{"formula": "HfTi3O8", "sg": "P-1", "case": "Sm on Hf's site", "xc": "r2SCAN with HSE06 band edges", "zero-phonon line energy E_ZPL for capture of an electron by the defect with charge 0 [eV]": 3.07, "structural relaxation energy after a defect of charge 0 captures an electron [eV]": 1.00, "mean energy of the phonons coupled to electron capture by a center of charge 0 [meV]": 62, "lower-bound Huang-Rhys factor for capture of an electron by the defect with charge 0": 16.1, "classical barrier for nonradiative electron capture in the 0 charge state [eV]": 1.08, "emission maximum assuming radiative electron capture by a center of charge 0 [eV]": 2.07}